Calculated properties

InGaSeTe [P3m1], (0001)-plane biaxial strain: -1.5%, cell clamped out of plane / LDA / E_strained − E_unstrained 4.140 meV per atom / direction-averaged in-plane stress σ_ip (positive for tension) -1.448 GPa
ScAl3N4 [R3m], -0.75% equibiaxial strain in (11-20) / MACE-MPA-0 (machine-learned potential) / E_strained − E_unstrained 1.356 meV per atom / direction-averaged in-plane stress σ_ip (positive for tension) -2.496 GPa